According to r²SCAN, harmonic, EuBN [Cmcm] has a high-to-low edge ratio of the lowest-lying vibrational band gap at the r2SCAN level (1 if no gap opens) of 1.45, a highest phonon frequency calculated with r2SCAN of 1157 1/cm and a lowest zone-centre optical mode frequency calculated with r2SCAN (negative if imaginary) of 75 1/cm.

At the r²SCAN, harmonic level, CaNiH3 [Pm-3m] shows a high-to-low edge ratio of the lowest-lying vibrational band gap at the r2SCAN level (1 if no gap opens) of 2.69, a highest phonon frequency calculated with r2SCAN of 1271 1/cm, a lowest zone-centre optical mode frequency calculated with r2SCAN (negative if imaginary) of 197 1/cm and an average H-projected phonon frequency (r2SCAN) of 958 1/cm.